{"formula": "Y₁₀RuIn₃", "sg": "P6₃/mmc, No. 194", "xc": "r2SCAN meta-GGA", "average volume per atom [A^3/atom]": 28.9}
{"formula": "Na₁₅W₄O₂₀", "sg": "P-1, No. 2", "xc": "r2SCAN+U", "average volume per atom [A^3/atom]": 12.3}
{"formula": "LiScPtSn", "sg": "F-43m", "xc": "MACE-MPA-0 (machine-learned potential)", "average volume per atom [A^3/atom]": 17.2}
{"formula": "VZrCN", "sg": "P4/nmm, No. 129", "xc": "DFT (PBEsol)", "average volume per atom [A^3/atom]": 10.6}